First-principles data

[r2SCAN meta-GGA] dicalcium silicide (Fm-3m, #225): unit cell volume = 368.4 Å³, number of atoms in the cell = 12
[r²SCAN+rVV10] CuCo2ScO6 (R3): unit cell volume (hexagonal axes, 30 atoms) = 283.5 Å³
[r2SCAN meta-GGA] Dy₂Tl₅In (Amm2, #38): unit cell volume = 418.2 Å³, number of atoms in the cell = 16
[DFT (PBEsol)] MnCu₄ZnAl₂ (P4/mmm, #123): cell volume = 100.3 Å³, number of atoms in the cell = 8
[r²SCAN+U] Cr₃B₇O₁₃Br (F-43c, #219): unit cell volume (Z = 8) = 1789 Å³, volume per atom = 9.320 Å³
[DFT (PBEsol)] ScBiO₄ (Cmmm, #65): cell volume = 154.3 Å³, number of formula units Z = 2
[r2SCAN meta-GGA] Hf₂TaFe₄Ge₄ (Immm, #71) (remark: doubtful): volume of the conventional unit cell (22 atoms) = 329.4 Å³
[HSE06 hybrid DFT] Sc₂GeSe₄ (C2/m, #12): cell volume V (14 atoms) = 344.0 Å³, volume per atom = 24.57 Å³
[HSE06 hybrid DFT] Pt2B (Pnnm): unit cell volume (Z = 2) = 77.68 Å³, volume per atom = 12.95 Å³
[DFT (PBEsol)] CrTiSi₃C₅ (P3m1, #156): unit cell volume (Z = 1) = 109.7 Å³
[MACE-MPA-0+D3(BJ) (machine-learned potential)] Ca₃Ga₃Si₂SbO₁₄ (P321, #150): volume of the unit cell (Z = 1) = 286.6 Å³, volume per atom = 12.46 Å³
[DFT-LDA] AtBr₂F (Cmc2₁, #36): cell volume V (16 atoms) = 428.5 Å³